Computed values

* Zr2PdAu3Al2 (P3m1): r²SCAN volume 18 Å3/atom
* Ba3Pt4Sn4 (Immm): r²SCAN Fermi-level DOS including spin-orbit effects 0.52 per eV per atom
* NaPd3Si2 (Imm2): r2SCAN with spin–orbit coupling (remark: The undoped crystal's own electrons and holes change the coefficient by 10 μV/K or more up to 10²¹ per cm³ at 300 K, up to 10²¹ at 600 K and up to 10²¹ at 900 K, and the second set's often at heavier doping and lower temperature too. Those values, of which some even have their sign reversed, hang on the overlap, and on giving electrons and holes the same relaxation time. HSE06 gives these bands no gap) σ/τ (undoped, 300 K) 190 ×10¹⁸ per Ω m s, σ/τ (undoped, 600 K) 200 ×10¹⁸ per Ω m s, σ/τ (undoped, 900 K) 190 ×10¹⁸ per Ω m s
* Co2ZnAl3 (P4/mmm): r²SCAN reflectance at a wavelength of 450 nm 50 %, reflectance at a wavelength of 550 nm 55 %, reflectance at a wavelength of 633 nm 56 %, reflectance at a wavelength of 650 nm 57 %
* Ag2In (P-62m), Cd dopant on an In site (site 1 of 2), with 16.7% cadmium: LDA (remark: doubtful: the k-mesh, or the interpolation on it, may be too coarse) DOS within ~0.4 eV of E_F 0.237 states/eV per atom
* GaAlPAs (Pmm2), Zn dopant on an Al site, 1/8 substitution: LDA theoretical largest eigenvalue gap in the neighborhood of the Fermi level 1.072 eV, theoretical gap between the highest occupied and lowest unoccupied levels 0.000 eV
* Ba2MoSnAs4 (P-1): r²SCAN volume 29 Å3/atom
* 1T-TiSe2 (P-3m1), electrons: r2SCAN with spin–orbit coupling (remark: The undoped crystal's own electrons and holes change the coefficient by 10 μV/K or more up to 10²¹ per cm³ at 300 K, up to 10²¹ at 600 K and up to 10²¹ at 900 K, and the second set's often at heavier doping and lower temperature too. Those values hang on the overlap, and on giving electrons and holes the same relaxation time. r2SCAN can close a real gap. HSE06 gives these bands no gap) thermoelectric power at 600 K and a carrier density of 1e+18 cm⁻³ -19 uV/K, thermoelectric power at 600 K and a carrier density of 1e+19 cm⁻³ -19 uV/K, thermoelectric power at 600 K and a carrier density of 1e+20 cm⁻³ -24 uV/K, thermoelectric power at 600 K and a carrier density of 1e+21 cm⁻³ -50 uV/K